formula	space group	system	functional	remark	result	expt.
ordered AgGa0.5Al0.5O2	I-4	-	r2SCAN	signs depend on the cell's orientation	lattice-mediated part of the Pockels coefficient r63 4.17 pm/V; lattice-mediated part of the Pockels coefficient r41 0.03 pm/V; lattice-mediated part of the Pockels coefficient r13 0.26 pm/V; lattice-mediated part of the Pockels coefficient r51 0.22 pm/V	-
PrMoO4	C2/c	-	r²SCAN+U	-	effective mass of electrons 1.10 m0	-
TiO2-II	Pbcn	(121) surface	r2SCAN	-	surface energy per unit area 1.2 J/m2	TiO2 (rutile, P42/mnm): mean surface energy = 2.2 J/m² (anhydrous surface)
chalcopyrite cadmium silicon arsenide	-	biaxial ε∥ = +2%, (100) plane	PBEsol	-	minimum optical phonon frequency ω_min at the Γ point (imaginary modes negative) 46.68 cm-1	-
CoSeO3·H2O	P21/c	-	r²SCAN+U+rVV10	-	hole density-of-states effective mass 7.1 m0; NV (300 K) 4.8e+20 cm^-3; energy separation to the next valence band of the same spin 0.00 eV	-
MoMg3O6	R3	neutral O vacancy (VO), 9b site (0.05, 0.67, 0.28), under O-rich conditions	r2SCAN	-	ΔEf 5.2 eV	-
Mo5V2Ta	I4/mmm	-	r2SCAN	-	heat of formation -0.1 eV atom⁻¹	-
Ga3BN2P2	P3m1	-	LDA	-	average DOS within approximately ±0.2 eV of the Fermi level 0.053 states/eV per atom	-
Cr2P5O15	P2/c	-	r²SCAN+U	-	dNN(P–O) 1.48 Å; dNN(Cr–O) 1.96 Å	-
ordered Cd0.75Zn0.25Te	I-42m	substitutional Fe impurity at the Zn site (FeZn), in the growth limit that most favours this defect	r²SCAN+rVV10 with HSE06 band edges	-	formation energy (EF = Eg/2) 0.39 eV	-
rock-salt magnesium selenide	-	(210) slab, top layer a half-occupied layer of MgSe, then MgSe, from the bulk band edges	HSE06	-	surface electron affinity (EA) 3.1 eV	-
Ti3Ca2O8	C2/m	external pressure of 15 GPa	r2SCAN	without LO-TO splitting	highest-frequency Γ mode without LO–TO splitting 759 cm-1	-
Pb2RuSrO6	R-3	-	PBEsol	-	volume per atom 15 Å³/atom	-
Sc4RhGa3	Pmm2	-	r2SCAN	-	Sc 3d orbital occupancy per atom 1.8; normalized first moment of the occupied Sc 3d projected density of states about EF -1.66 eV; Rh 4d orbital occupancy per atom 8.4; normalized first moment of the occupied Rh 4d projected density of states about EF -2.62 eV; Ga 4s orbital occupancy per atom 1.2; normalized first moment of the occupied Ga 4s projected density of states about EF -6.56 eV	-
UO2(SO4)	C2/m	(001) surface	r²SCAN+rVV10	-	surface ionization energy 8.9 eV	-
MnNaCsCl4	P21/m	-	r²SCAN+U+rVV10	-	electron mass parallel to the b-axis 0.53 m0; me* (⊥ bc) 0.56 m0; electron effective mass along the c axis 0.67 m0	-